Calculated properties

| Compound | Symmetry | Method | Result |
|---|---|---|---|
| InGe2P | Pmn21 | r2SCAN+rVV10 | unit cell volume (Z = 2) 192.1 Å³; volume per atom 24.01 Å³ |
| gold cadmium aluminum arsenide Au3Cd3AlAs | Pmm2 | DFT (PBEsol) | unit cell volume 147.4 Å³; number of atoms in the cell 8 |
| strontium calcium aluminum silicide SrCaAl2Si2 | P-3m1 | r2SCAN meta-GGA | unit cell volume (6 atoms) 141.8 Å³; volume per atom 23.64 Å³ |
| Tl2PdBr4Cl2 | I4/mmm | DFT-LDA | unit cell volume 459.5 Å³; number of formula units Z 2 |
| lithium cobalt oxide Li2CoO3 | C2/m | r2SCAN meta-GGA | unit cell volume (24 atoms) 190.1 Å³ |
| Ni-Au-Ag compound Ni2AuAg | P2/m | DFT (PBEsol) | unit cell volume (Z = 1) 55.01 Å³; volume per atom 13.75 Å³ |
| Zr-Ni-Cu compound ZrNi2Cu | P4/mmm | MACE-MPA-0 (machine-learned potential) | unit cell volume (Z = 1) 56.26 Å³; volume per atom 14.06 Å³ |
| antifluorite lithium selenide | Fm-3m | r2SCAN+rVV10 | unit cell volume (Z = 4) 211.9 Å³; volume per atom 17.66 Å³ |
| GaLiSbH | P3m1 | r2SCAN meta-GGA | unit cell volume 78.53 Å³; number of atoms in the cell 4 |
| NaIr2As2 | I4/mmm | r2SCAN+rVV10 | unit cell volume (Z = 2) 194.0 Å³ |
| hafnium titanium molybdenum silicide HfTiMo2Si4 | Pm | PET-OMat-S (machine-learned potential) | unit cell volume 120.2 Å³; number of atoms in the cell 8; volume per atom 15.03 Å³ |
| Zn3S2Se | Cmc21 | Stillinger-Weber (force field) | unit cell volume (24 atoms) 504.7 Å³ |